Simulation summary

PET-OMat-S (machine-learned potential) run on Y2CN (R-3m, #166) finished: unit cell volume (hexagonal axes, 12 atoms) = 187.3 Å³
r2SCAN0 run on Co2Al5 (P63/mmc, #194) finished: unit cell volume = 371.6 Å³, number of atoms in the cell = 28
HSE06 run on Mo2WH3 (Cmcm, #63) finished: unit cell volume = 206.5 Å³, number of atoms in the cell = 24
GGA-PBEsol run on RaO (P63/mmc, #194) finished: unit cell volume = 87.53 Å³, number of atoms in the cell = 4
r2SCAN+rVV10 run on CaCu2SiAs (I4mm, #107) finished: unit cell volume = 165.9 Å³, number of atoms in the cell = 10, volume per atom = 16.59 Å³
PET-MAD-S 1.6 (machine-learned potential) run on NaLi2VO4 (I-42m, #121) finished: unit cell volume (Z = 2) = 179.3 Å³
r2SCAN+rVV10 run on Rb2AgInI6 (P21/c, #14) finished: unit cell volume = 775.0 Å³, number of atoms in the cell = 20
r2SCAN+rVV10 run on ZrSi2S6 (P21/c, #14) finished: unit cell volume (Z = 4) = 831.2 Å³
r2SCAN+rVV10 run on Cs4K2SbAs (P-6m2, #187) finished: unit cell volume = 369.0 Å³, number of formula units Z = 1, volume per atom = 46.12 Å³
r²SCAN run on ZrTi2Si3 (I4/mmm) finished: unit cell volume = 411.8 Å³, number of atoms in the cell = 24, volume per atom = 17.16 Å³
GGA-PBEsol run on CuAu-ordered GaAlAs2 finished: unit cell volume = 91.27 Å³, number of formula units Z = 1
r²SCAN run on Nd2Ni2In (Cmmm) finished: unit cell volume (10 atoms) = 220.3 Å³, volume per atom = 22.03 Å³